Computed values

Calculations on CsZr2As2N (space group I4/mmm) with DFT-r2SCAN yield a magnetic moment per formula unit of 0.00 μB.

Calculations on CsAuSe (space group Cmcm) with HSEsol yield a magnetic moment of 0.00 μB/formula unit.

With DFT-r2SCAN, we obtain for Ni7PdPt4 (space group P-1) a magnetic moment per formula unit of 7.65 μB.

Calculations on Ta4Nb4InSe3 (space group P4mm) with optB88-vdW yield a total spin moment of 0.00 μB/formula unit.